First-principles data

DFT-r2SCAN gives Bi2RhCa in P4/nmm a unit-cell volume (Z = 2) of 206.5 Å³ and a volume per atom of 25.81 Å³.
HSE12s predicts that D019 MoRh3 in P63/mmc has a unit cell volume (Z = 2) of 108.8 Å³.
DFT-PBEsol predicts that SnSiO4 in Pmmm has a unit cell volume of 121.8 Å³ and a number of formula units Z of 2.
SevenNet-l3i5 (machine-learned potential) gives Pd3Fe5Co2 in P2/m a unit-cell volume of 130.0 Å³ and a number of atoms in the cell of 10.